DFT results

Within r2SCAN, LaZnSn (space group P63/mmc) is found to have a shear modulus of 44.6 GPa, a Young's modulus of 108 GPa, a Poisson ratio of 0.22, a density of 6.80 g/cm³, a hydrostatic bulk modulus of 62.4 GPa and a universal anisotropy index of 0.43.
A (010) slab of La6GeTe5 (space group #12) (6.7 Å film) was studied in PBEsol, where its work function equals 2.95 eV.
P-type conduction in GaCaSbO5 (space group #15) was studied in HSE06 + spin-orbit coupling, where its Seebeck coefficient at 900 K (doping 1e+18 per cm³) equals 801 μV/K, its Seebeck coefficient at 900 K (doping 1e+19 per cm³) equals 603 μV/K, its Seebeck coefficient at 900 K (doping 1e+20 per cm³) equals 405 μV/K and its Seebeck coefficient at 900 K (doping 1e+21 per cm³) equals 208 μV/K.
A (110) slab of zircon-type CrTmO4 (5.0 Å film) was studied in PBEsol, where its mean distance to the nearest neighbour equals 1.758 Å, its distance between the film's outermost nuclei equals 4.505 Å and its shortest distance between two atoms equals 1.643 Å.
Ra2CaC6O6N6 (space group R-3) was studied in r2SCAN, where its electrons per atom (filled shells, C 2p) equals 1.8, its band centre from the valence band top (filled shells, C 2p) equals -5.82 eV, its electrons per atom (filled shells, O 2p) equals 4.9, its band centre from the valence band top (filled shells, O 2p) equals -2.61 eV, its electrons per atom (filled shells, N 2p) equals 3.9 and its band centre from the valence band top (filled shells, N 2p) equals -2.89 eV.
Within r2SCAN, Ti4FeC3 (space group Pmma) is found to have a shear modulus of 97 GPa and a Young's modulus of 242 GPa.
Within r2SCAN, SrCa4Mg5 (space group P4/mmm) is found to have a reflectance (450 nm) of 59 %, a reflectance (550 nm) of 60 %, a reflectance (633 nm) of 57 % and a reflectance (650 nm) of 57 %.
PaSr2Tl3O6 (space group #12) was studied in r²SCAN shifted to the HSE06 gap, where its onset of direct absorption at 1 per μm equals 2.95 eV, its theoretical onset above band gap equals 0.08 eV, its onset of direct absorption at 10 per μm equals 3.16 eV, its direct absorption at 589 nm equals 0.00 per μm and its efficiency of an ideal solar cell 0.5 μm thick by direct absorption equals 5.0 %.
Within rSCAN, EuPtGe3 (space group I4mm) (on the lattice of EuCoGe3) is found to have a largest spin moment on one atom of 6.451 μB.
Within perturbation theory (r²SCAN), Mo4SiO8 (space group #216) (temperature: 900, bands: hse06, carriers: electrons, doping: 19) is found to have an electronic permittivity, as AMSET was given it of 6.7.
Within r2SCAN, SiO2 (silica) (space group #20) (+4.5% uniaxial strain along [001], other dimensions held) is found to have a long-wavelength refractive index (mean over directions) of 1.450. When unstrained SiO2 (quartz, P3121) is measured, the refractive index is 1.544 (at 589 nm, birefringent).
Within r2SCAN, a (101) slab of Ru2SmGe2 (space group #139) (Ge termination above Ru) is found to have a surface energy of 1.96 J/m2.